| Compound | Space group | System | Functional | Remark | Enthalpy of formation [eV/atom] |
|---|---|---|---|---|---|
| Mg₂Zn₃SSe₄ | #160 | - | r2SCAN+D3(BJ) | doubtful: it includes the strain energy of another functional's geometry | -1.11 |
| Co2NiAg | P21/m | - | PET-OMat-S (machine-learned potential) | - | 0.28 |
| Nb₆MnRh intermetallic | #139 | - | DFT-r2SCAN | - | -0.10 |
| lanthanum rhodium oxide | #167 | no spin | DFT-HSE06 | - | -2.28 |
| ZnAl₄As₄Se | #160 | - | DFT-r2SCAN | - | -0.67 |
| Sc2InAuSe4 | P2/m | - | DFT-PBEsol | - | -0.97 |
| Zr3Hf2TiGe2P | Ama2 | - | DFT-PBEsol | - | -0.95 |
| RbLiSe2O7 | P-1 | - | DFT-r2SCAN | - | -1.20 |
| Sr₇Y₆SF₃₀ | #148 | - | DFT-r2SCAN | - | -4.33 |
| Ba₂H₂O₂BrCl | #156 | 2 + 2 superlattice | DFT-r2SCAN | - | -2.30 |
| LiTl₂PbBr₅ (lithium thallium lead bromide) | #36 | - | r2SCAN+rVV10 | - | -1.16 |
| Ag₃PuBr₇ (silver plutonium bromide) | #8 | - | r2SCAN+U | - | -0.92 |